Formula & Space group & System & Method & Result \\
\hline
Y$_{4}$SbTe$_{3}$ & #139 & - & r²SCAN+rVV10 & mean Bader charge on yttrium atoms 1.66 e; mean Bader charge on antimony atoms -1.92 e; mean Bader charge on tellurium atoms -1.57 e \\
RuS$_{3}$Cl$_{8}$ & #2 & - & r²SCAN+rVV10 shifted to the HSE06 gap & threshold energy for direct absorption of 1 per micrometer 3.19 eV; calculated absorption onset energy minus bandgap 0.07 eV; threshold energy for direct absorption of 10 per micrometer 3.40 eV; absorption coefficient at 589 nm from direct transitions 0.00 per μm; theoretical maximum power conversion efficiency of a 0.5 μm thick solar cell from direct absorption 2.8 % \\
Y$_{2}$MnCuSi$_{4}$ & #38 & - & r2SCAN meta-GGA & net spin moment 0.3 Bohr magnetons per atom \\
tellurium dioxide & #46 & applied [001]–[100] shear of +4.5% & r2SCAN meta-GGA & electron band mass 0.56 m0 \\